First-principles data

Within MS-B86bl, PdTa [P4/nmm, #129] ([100] axis strained uniaxially by +1.6%) is found to have a volume of 16 Å³ per atom.